First-principles data

- nickel(II) metavanadate (Cmmm, no. 65): GGA-PBEsol (remark: another spin order may be lower) total moment μ_tot 1.28 μB per formula unit